Simulation summary

r2SCAN run on KVCl6 [R-3] finished: clamped-ion permittivity ε_∞ computed with the r2SCAN functional = 5.50
r2SCAN+rVV10 run on La4SnSbO [Cmcm], Sb-121 Moessbauer spectrometry finished: isomeric shift of Sb referred to InSb = 1.40 mm/s, Sb quadrupole coupling constant = 2.14 mm/s, electric field gradient (EFG) V_zz at antimony nuclei = -4.89 ×10²¹ V/m², EFG asymmetry parameter η at the Sb site = 0.49
r2SCAN run on YbCu2 [P63/mmc] finished: hyperbolic window width = 0.00 eV, mean imaginary dielectric constant ε₂ due to interband transitions at wavelengths of 800 to 2500 nm = 58
PET-OMat-S (machine-learned potential) run on Ga4PAs2Sb [I-42m] finished: Hill shear modulus = 38.43 GPa, E_Hill = 94.47 GPa, C11 = 94.96 GPa, C12 = 39.04 GPa, C13 = 40.68 GPa, C33 = 92.69 GPa
r2SCAN+rVV10 run on Li3BaSr2BiSb2 [Amm2] finished: Bader volume averaged over Li sites = 4.6 Å³, Bader volume averaged over Ba sites = 29.6 Å³, Bader volume averaged over Sr sites = 21.7 Å³, Bader volume averaged over Bi sites = 68.1 Å³, Bader volume averaged over Sb sites = 56.8 Å³
r2SCAN run on CaP3 [P-1] finished: elastic constant C24 = -20.4 GPa, elastic constant C25 = 10.1 GPa, elastic constant C26 = 3.1 GPa, elastic constant C34 = 13.5 GPa, elastic constant C35 = 0.3 GPa, elastic constant C36 = -7.3 GPa
r2SCAN run on HfPd2Au4 [C2/m] finished: DOS at E_F = 0.38 per eV per atom
PBEsol+SOC run on Pd5Cu [P4/mmm] finished: D(E) averaged from about 0.2 eV below to about 0.2 eV above E_F = 1.733 states/eV per atom